DFT results

Task: estimate the MACE-MPA-0 (machine-learned potential) result for orthorhombic Zr3CoPd2Ge3 (space group Amm2).
Answer: formation energy -0.81 eV per atom

Q: What does r2SCAN give for orthorhombic Ba3MgZn3 (space group Cmcm)?
A: The formation energy is -0.14 eV per atom.